formula; symmetry; theory; remark; energy of mixing from MgSiP2 and CaSiP2 in the I-42d structure [meV/atom]
CaMgSi2P4; I-4; PET-OMat-S (machine-learned potential); doubtful: the cell and its end members may not have kept one structure; 42.86